First-principles data

Formula & Space group & Functional & Result \\
\hline
NH4HCO2 & Pc & r2SCAN+rVV10 & mean Bader basin volume V_Bader of C 6.5 Å^3; mean Bader basin volume V_Bader of H 3.4 Å^3; mean Bader basin volume V_Bader of O 17.0 Å^3; mean Bader basin volume V_Bader of N 15.6 Å^3 \\
Sn2Se5 & C2/m & PET-MAD-S 1.6 (machine-learned potential) & volume 30.3 Å³ per atom \\